DFT results

At the DFT (r2SCAN) level, BaSnGe<sub>3</sub>O<sub>9</sub> (P-6c2) shows a highest infrared-active longitudinal optical mode frequency of 911 1/cm. At the DFT (r2SCAN) level, KPa(PO<sub>4</sub>)<sub>2</sub> (P-3) shows a V/N of 16 Å3/atom. According to DFT (r2SCAN), TiZn (P4/mmm) has a V/N of 15 Å3/atom. At the r2SCAN+rVV10 level, KPb<sub>2</sub>BiSe<sub>2</sub>S<sub>2</sub> (R-3m) shows a calculated density of 6.48 g cm⁻³, a signed distance to the hull of all other phases (positive above) of 10 meV atom⁻¹ and a cohesive energy per atom of 3.45 eV per atom. At the DD-r2SCANH level, KAuS<sub>2</sub> (Cmcm) shows a computed minimum direct band gap of 2.936 eV. According to DFT (r2SCAN), HfNb<sub>8</sub> (C2/m) has a DOS at E<sub>F</sub> with SOC of 1.36 per eV per atom and an E<sub>coh</sub> with spin-orbit coupling of 6.30 eV per atom. At the r2SCAN+rVV10 level, Rb2UTaS6 (R-3m) shows a ΔE to next VB (same spin) of 0.11 eV. At the r2SCAN+rVV10 with HSE06 band edges level, a Br<sub>S</sub> center in BaS<sub>2</sub> (C2/c) shows a ZPL energy for hole capture by the 0 charge state of 1.53 eV, a lattice relaxation energy for hole capture by the 0 charge state of 1.05 eV, an average phonon energy ⟨ħω⟩ for hole trapping at a defect of charge 0 of 11 meV, a lower limit on the Huang–Rhys factor for hole capture by a center of charge 0 of 91.8 and a classical barrier for nonradiative hole capture in charge state 0 of 0.05 eV. At the DFT (r2SCAN) level, YInO<sub>3</sub> (R-3c) shows an ab-plane hole mass of 1.7 m0 and a m*<sub>h</sub>,∥c of 1.6 m0. At the HSE06+SOC level, holes in ZrMo2O8 (P-3m1) shows a (S²σ/τ)_max at room temperature of 24 ×10¹⁰ W/(m K² s), a (S²σ/τ)_max at T = 600 K of 32 ×10¹⁰ W/(m K² s) and a (S²σ/τ)_max at T = 900 K of 34 ×10¹⁰ W/(m K² s). According to DFT (r2SCAN), Sc<sub>2</sub>Pd<sub>2</sub>Ag (P4/mbm) has an absolute value of eQV_zz/h at the palladium nucleus of 118 MHz, a highest-frequency Pd NQR line of 34.1 MHz, an electric field gradient V<sub>zz</sub> at Ag of 10.6 ×10²¹ V/m² and an EFG asymmetry (Ag) of 0.00. At the DFT (r2SCAN) level, LaNiPdSb<sub>2</sub> (P4/nmm) shows a calculated density of 8.49 g cm⁻³. At the DFT (r2SCAN) level, BaSr<sub>2</sub>Au<sub>6</sub> (P6/mmm) shows a V/N of 27 Å3/atom. According to DFT (r2SCAN), Pd<sub>5</sub>Cu<sub>2</sub>Bi (I4/mmm) has a C<sub>abs</sub>/V of a small sphere in water (400–700 nm) of 17 μm²/μm³ and a C<sub>abs</sub>/V of a small sphere in water (700–1350 nm) of 4.0 μm²/μm³. According to r2SCAN+rVV10 with HSE06 band edges, P-6m2 InSe(0001) on Fm-3m K2SiF6(111) has a valence band discontinuity ΔE<sub>v</sub> (positive if higher in the film) of 4.01 eV and a conduction band discontinuity ΔE<sub>c</sub> (positive if higher in the film) of -5.09 eV. According to PET-OMAD-S (machine-learned potential), GaAlB<sub>2</sub>N<sub>4</sub> (R3m) has a second-order elastic constant C<sub>44</sub> of 111.0 GPa, a ν (Hill average) of 0.268, an estimated Vickers hardness (empirical correlation) of 20.71 GPa, a polycrystalline longitudinal sound velocity of 9.986 km s⁻¹, an aggregate shear-wave velocity V<sub>S</sub> of 5.625 km s⁻¹ and an elastic-constant Debye temperature T<sub>D</sub> of 918.4 K.